Computed values

formula, symmetry, case, functional, remark, calculated E_gap [eV], observed
Lu4O14Sn3Zr, "R-3m, rhombohedral", -, HSE06 hybrid DFT, -, 4.79, -
NASICON NaO12P3Zr2, -, -, HSE06 hybrid DFT, -, 6.20, -
BiBrCaS2, "C2/m, monoclinic", -, TASK, -, 3.02, -
tetragonal Ni3Ta, -, -1.2% (100) biaxial strain, r2SCAN+SOC, -, 0.00, -
Pb4SSe4Sr, "Immm, orthorhombic", -1% (100) biaxial strain, AK13, -, 1.83, -
GaS5Sc6, "C2/m, monoclinic", -, r2SCAN meta-GGA, -, 0.00, -
Ca3Ta2O8, R-3m, -, DFT-LDA, -, 3.97, -
C6H8F5NS, "P-1, triclinic", -, HSE06 hybrid DFT, -, 5.02, -
Au2HfTi, "P4mm, tetragonal", "-2.25% biaxial strain in (001), no Poisson relaxation", DFT-LDA, -, 0.00, -
CH3N3O2Se, "P-1, triclinic", "+1.6% biaxial strain in (010), no Poisson relaxation", r2SCAN+D3(BJ), -, 3.85, -
sanmartinite (O4WZn), -, -, r2SCANh, -, 4.20, -
AuI5K2O15, "Cmc2_1, orthorhombic", -, HSE06 hybrid DFT, -, 3.34, -
(AgxCu1−x)2ZnSiS4 (x = 0.125), "Pc, monoclinic", disordered solid solution, HSE06 hybrid DFT, -, 3.02, -
InNbO4, "C2/c, monoclinic", -, r2SCAN meta-GGA, -, 2.93, -
B8CaO16Sr3, "P2, monoclinic", -, HSE06 hybrid DFT, -, 6.85, -
Cu2GeS2Se, "Imm2, orthorhombic", -, HSE06 hybrid DFT, -, 0.69, -
C10H14B2CdCl4N2O4, "P-1, triclinic", -, HSE06 hybrid DFT, -, 4.12, -
Ga16PdSe16Sr7Te16, "C2, monoclinic", -, HSEsol, -, 1.60, -
Au2Li4PbSn, "P-4m2, tetragonal", -, HSE06 hybrid DFT, -, 0.00, -
VO2, C2/m, -, GW (G0W0 from HSE06), -, 2.14, VO2 (monoclinic): band gap 0.7 eV (semiconducting phase below 67 C)
K2SiS4, C2/m, -, HSE06 hybrid DFT, -, 3.42, -
Rb2MnPdBr6, Fm-3m, -, HSE06 hybrid DFT, -, 1.02, -
CW2, -, "slab model of the (11-20) surface, approx. thickness 10 Å, Mo instead of the outermost W", HSE06 hybrid DFT, -, 0.00, -
Ta14WSn, Cmmm, -, r2SCAN meta-GGA, -, 0.00, -
C10H10Cl6CoN2, "P-1, triclinic", -, HSE06 hybrid DFT, -, 3.44, -
TiAu2Zn, P4/mmm, on the lattice of ScAu2Zn, LDA+SOC, -, 0.00, -
Cl6LiNp, "C2/m, monoclinic", -, HSE06 hybrid DFT, -, 2.48, -
RbHfSe3, C2/m, -, HSE06 hybrid DFT, -, 0.78, -
As4Ga4HgSe, "R3m, rhombohedral", -, HSE06 hybrid DFT, -, 0.99, -
Cl7Cs3Pb2, "I4/mmm, tetragonal", -, r2SCAN+rVV10, -, 2.72, -
L10 NiPt, -, "+2.4% biaxial strain in (100), no Poisson relaxation", HSE06 hybrid DFT, -, 0.00, "unstrained Pt0.5Ni0.5 (alloy, disordered fcc, Fm-3m): band gap 0 eV (a metal, no gap)"
Cl6Na2Pd, "R-3, rhombohedral", "2D form, layer count 4", HSE06+D3, doubtful: the cell may not be fully relaxed, 2.87, -